ordered Sc₂In₀.₅Ga₀.₅N [P6̄m2] by r2SCAN → formation energy per atom -1.34 eV per atom
PtCuSn₂ [P3̄m1] by r2SCAN (remark: metallic, and in good metals electrons carry most of the heat) → ratio of bulk modulus to shear modulus 2.86, longitudinal sound velocity 3.89 km s⁻¹, transverse sound velocity 1.90 km s⁻¹, mean sound speed 2.13 km s⁻¹, T_Debye 236 K, minimal lattice thermal conductivity (k_min) 0.59 W m⁻¹ K⁻¹
ZnAl₂GeN₄ [I4̄2m], neutral V_Ge defect, Ge-rich limit by r2SCAN → variation of the total magnetic moment 0.0 μ_B
Ti₃Mo₄C₇ (101̄4) [R3m] by r2SCAN → specific surface energy 3.10 J/m²
La2TiVO6 [P21/c] by r2SCAN+U → largest sphere-integrated spin magnetic moment 2.04 μ_B, average spin splitting within 1 eV below the valence band maximum 0.009 eV, average spin splitting within 1 eV above the conduction band minimum 0.014 eV, energy of the lowest competing magnetic order relative to the lowest altermagnetic order 2.7 meV per magnetic atom
ScAuO₂ [R3̄m] by r2SCAN → frequency of the lowest Γ-point optical mode (negative values denote imaginary frequencies) 112.4 cm⁻¹, directionally averaged lattice thermal conductivity κL at 300 K 18.96 W m⁻¹ K⁻¹, κl,avg (300 K, no isotope scattering) 18.98 W m⁻¹ K⁻¹
IrSn4 [Ccce] by r2SCAN → plasma frequency 4.38 eV, square root of the mean-square Fermi velocity 7.19 ×10⁵ m/s, interconnect figure of merit ρλ 19.9 ×10⁻¹⁶ Ω m², minimum plasma frequency 3.90 eV, plasma frequency along the direction where it is highest 4.63 eV, ρλ product along the best axis 18.1 ×10⁻¹⁶ Ω m²
Nb3In on GaSb(001) by r2SCAN with HSE06 band edges (remark: this method failed its lab check) → φBn 0.45 eV, φBp 0.09 eV
C11H23FeN2SSi2 [P-1] by r2SCAN+rVV10 → n(Si 3p) per atom summed over filled states 1.5, occupied Si 3p band center relative to the valence band maximum -3.21 eV, n(C 2p) per atom summed over filled states 3.3, occupied C 2p band center relative to the valence band maximum -4.43 eV, n(S 3p) per atom summed over filled states 4.8, occupied S 3p band center relative to the valence band maximum -1.59 eV
CaTi2O4-type MgAl₂O₄, hole transport by HSE06 + SOC → peak τ-scaled power factor σS²/τ at 300 K 22 ×10¹⁰ W/(m K² s), peak τ-scaled power factor σS²/τ at 600 K 45 ×10¹⁰ W/(m K² s), peak τ-scaled power factor σS²/τ at 900 K 58 ×10¹⁰ W/(m K² s)
FeTe [Cmme] by r2SCAN+rVV10 → magnetization M 0.00 Bohr magnetons per atom
a-Ge–Sb–Te (14 at.% Ge, 36 at.% Sb and 50 at.% Te) by r2SCAN+rVV10 (remark: a learned potential made the glass) → high-frequency dielectric constant ε∞ 22.5, zero-frequency dielectric constant 54.3
K3Rb3H4Br2 [C2] by PBEsol → modulus of rigidity (Hill average) 7.30 GPa, polycrystalline Young's modulus (Hill) 18.40 GPa, Hill-averaged Poisson ratio 0.261, longitudinal acoustic velocity (polycrystalline average) 2.988 km s⁻¹, S-wave velocity of the polycrystalline material 1.700 km s⁻¹
ordered CdTe₀.₅Se₀.₅ [P4̄m2] by r2SCAN+rVV10 → r.m.s. amplitude of thermal vibration of Cd along the c-axis at T = 298 K 0.154 angstrom, u_rms of Cd perpendicular to c at 298 K 0.153 angstrom, r.m.s. amplitude of thermal vibration of Te along the c-axis at T = 298 K 0.130 angstrom, u_rms of Te perpendicular to c at 298 K 0.134 angstrom, r.m.s. amplitude of thermal vibration of Se along the c-axis at T = 298 K 0.136 angstrom, u_rms of Se perpendicular to c at 298 K 0.129 angstrom
Na2Au2ThTe4 [C2/m] by r2SCAN+rVV10 → effective mass of holes in the b direction 0.13 m0, hole mass 10° off the c-axis 1.4 m0, hole mass 10° off the bc-plane normal 2.3 m0
HfZrRh4Zn2 [P4/mmm] by r2SCAN → elastic stiffness constant C11 306 GPa, elastic stiffness constant C12 123 GPa, elastic stiffness constant C13 157 GPa, elastic stiffness constant C33 272 GPa, elastic stiffness constant C44 92.1 GPa, elastic stiffness constant C66 59.7 GPa
wurtzite GaN [P63mc], Co on Ga's site by r2SCAN with HSE06 band edges → ZPL energy for hole capture by the -1 charge state 1.80 eV, E_rel (h⁺ capture at q = -1) 0.36 eV, average phonon energy ⟨ħω⟩ for hole trapping at a defect of charge -1 74 meV, lower bound on the Huang–Rhys factor S for hole capture in charge state -1 5.0, classical barrier height Eb for nonradiative h⁺ capture at q = -1 1.41 eV, peak photon energy emitted if hole capture by the -1 charge state is radiative 1.44 eV
ZrCoBC (100) [P4/nmm], 8.4 Å slab by PBEsol → work function Φ 4.36 eV
LaLuNb2O8 [P2] by HSE06 → calculated maximum gap around the Fermi energy 4.941 eV, calculated HOMO-LUMO energy gap ΔEHL 4.941 eV
Hf4AlSi [I422] by r2SCAN → wavelength at the reflectance minimum 510 nm, reflectance at the dip minimum 45 %
R-3m BaNiF6(10-10) on Fd-3m C(100) by r2SCAN+rVV10 with HSE06 band edges → valence band offset ΔEv (positive if lower in the substrate) -2.21 eV, conduction band offset ΔEc (positive if lower in the substrate) -3.53 eV
AgZnGaSe₃ [Cm] by r2SCAN+rVV10 → shear modulus of elasticity 21 GPa, modulus of elasticity 57 GPa
α-quartz GeO₂, Heᵢ diffusion, neutral charge state by RPA+ on r2SCAN's orbitals (remark: this method missed its lab check) → [0 0 1] migration barrier 0.16 eV
TiTa₅Ru₆ [Immm] by r2SCAN → interband ε2 at 0.5 eV 52, interband ε2 at 0.75 eV 39, interband ε2 at 1 eV 37, interband ε2 at 1.25 eV 35, interband ε2 at 1.5 eV 31, interband ε2 at 2 eV 27
IrSb₂ [P2₁/c], Ge_Sb defect, Wyck. 4e, frac. coords [0.16, 0.64, 0.32] by r2SCAN with HSE06 band edges → (-1/0) acceptor level above the valence band 0.01 eV, (-1/0) acceptor level below the conduction band 0.76 eV
Li₂Sn₂S₃ [C2/m] by r2SCAN → average QTAIM atomic volume of Li 3.6 Å³, average QTAIM atomic volume of Sn 25.7 Å³, average QTAIM atomic volume of S 31.7 Å³
HfIr₂Zn [Fm3̄m] by r2SCAN → volume-normalized absorption cross section of a small nanosphere in water (400–700 nm) 14 μm²/μm³, volume-normalized absorption cross section of a small nanosphere in water (700–1350 nm) 3.2 μm²/μm³
TiAl3-type TaPd₃ by r2SCAN → electron–phonon coupling constant λ 0.18, share of the total EPC constant due to the three lowest-frequency phonon branches 34 %, superconducting critical temperature Tc 0.00 K, superconducting Tc from anisotropic theory 0.00 K, renormalized Sommerfeld coefficient γ0(1 + λep) 3.7 mJ/(K² mol of formula units), sum of the spin-up and spin-down DOS at the Fermi energy 0.33 per eV per atom
Ba₂MgZn₄In₃ [P4̄m2] by r2SCAN → n(Ba 5p) per atom summed over filled states 6.0, centre of gravity of the occupied Ba 5p states with respect to the Fermi energy -13.59 eV, n(Zn 3d) per atom summed over filled states 10, centre of gravity of the occupied Zn 3d states with respect to the Fermi energy -7.28 eV, n(In 5s) per atom summed over filled states 1.6, centre of gravity of the occupied In 5s states with respect to the Fermi energy -5.39 eV
Ru₃PdGa₄ (111) [Pmmm] by r2SCAN → work function Φ 4.64 eV
BaFe₃Sn₆ [Cmcm] by r2SCAN → nearest-neighbour Fe–Sn distance 2.56 angstrom, Fe–Fe nearest-neighbor distance 2.57 angstrom, nearest-neighbour Ba–Sn distance 3.50 angstrom
ScNi₂Si₂ [P4/nmm] by r2SCAN → plasma frequency 4.88 eV, square root of the mean-square Fermi velocity 4.96 ×10⁵ m/s, interconnect figure of merit ρλ 10.7 ×10⁻¹⁶ Ω m², minimum plasma frequency 4.17 eV, plasma frequency along the direction where it is highest 5.19 eV, ρλ product along the best axis 9.20 ×10⁻¹⁶ Ω m²